Calculated properties

tetragonal IrPt$_8$ (I4/mmm)
functional: r2SCAN+SOC
unit cell volume (Z = 2): 273.4 Å³

Cd₄SSeTe₂ (Amm2)
functional: mBEEF
unit cell volume: 501.6 Å³
number of atoms in the cell: 16
volume per atom: 31.35 Å³

rhombohedral Ti$_3$MoSi$_4$C$_8$ (R3m)
functional: PBEsol
unit cell volume (hexagonal axes): 553.6 Å³
number of atoms in the cell: 48

tetragonal Cu$_2$CdCl$_4$ (I$\bar{4}$2m)
functional: HSE06
unit cell volume (Z = 2): 346.8 Å³

VMo8Fe (R3m)
functional: r2SCAN
unit cell volume (hexagonal axes): 453.0 Å³
number of atoms in the cell: 30

monoclinic In$_3$GaP$_2$As$_2$ (Cm)
functional: PET-OMat-S (machine-learned potential)
unit cell volume: 424.6 Å³
number of formula units Z: 2

triclinic CaSiAs$_2$S$_6$ (P$\bar{1}$)
functional: r2SCAN
unit cell volume (Z = 2): 522.2 Å³
volume per atom: 26.11 Å³

Ba4SiBr4 (C2/m)
functional: r2SCAN+rVV10
unit cell volume (18 atoms): 683.8 Å³
volume per atom: 37.99 Å³

orthorhombic CoNi$_7$ (Cmmm)
functional: PBEsol
remark: doubtful: it relaxed to a cell whose proportions differ from the given one's by over 8%
unit cell volume: 166.3 Å³
number of formula units Z: 2

CaMgCd2Al2 (P-3m1)
functional: SevenNet-0 (machine-learned potential)
unit cell volume: 134.4 Å³
number of atoms in the cell: 6

monoclinic BaAg$_2$SiSe$_2$Te$_2$ (C2)
functional: HSE12s
remark: doubtful
unit cell volume (Z = 2): 472.0 Å³

monoclinic Sc$_4$Nb$_2$Ga$_3$C$_3$ (C2/c)
functional: r2SCAN
unit cell volume: 767.5 Å³
number of atoms in the cell: 48
volume per atom: 15.99 Å³

hexagonal LaMn$_2$Co$_3$ (P6/mmm)
functional: PBEsol
unit cell volume: 84.67 Å³
number of atoms in the cell: 6

orthorhombic HfOBr$_2$ (Immm)
functional: r2SCAN+rVV10
unit cell volume: 195.6 Å³
number of formula units Z: 2

tetragonal MgNbNi$_2$ (P4/mmm)
functional: HSEsol
unit cell volume: 53.48 Å³
number of atoms in the cell: 4

monoclinic Zn$_2$Sn$_2$P$_3$As (C2)
functional: PBEsol
unit cell volume (16 atoms): 366.8 Å³

monoclinic Sr$_2$EuOsO$_6$ (P2$_1$/c)
functional: r2SCAN
unit cell volume: 283.4 Å³
number of formula units Z: 2

tetragonal GeZrO$_4$ (P$\bar{4}$m2)
functional: PBEsol
unit cell volume: 63.09 Å³
number of formula units Z: 1

tetragonal K$_2$MgSnSe$_4$ (I$\bar{4}$)
functional: PBEsol
unit cell volume: 496.0 Å³
number of atoms in the cell: 16
volume per atom: 31.00 Å³

MgAlInSiO6 (R3)
functional: PBEsol
unit cell volume (hexagonal axes): 289.3 Å³
number of atoms in the cell: 30

trigonal Ti$_3$GeO$_8$ (P3m1)
functional: rigid-ion Morse (force field)
unit cell volume (Z = 1): 271.6 Å³

IrPtSi3 (P-3m1)
functional: r2SCAN
unit cell volume (10 atoms): 155.4 Å³
volume per atom: 15.54 Å³

orthorhombic Cu$_2$IrAg (Pmmm)
functional: PBEsol
unit cell volume: 53.88 Å³
number of atoms in the cell: 4

monoclinic MgSiSe$_3$ (P2$_1$/c)
functional: r2SCAN+rVV10
unit cell volume: 510.8 Å³
number of atoms in the cell: 20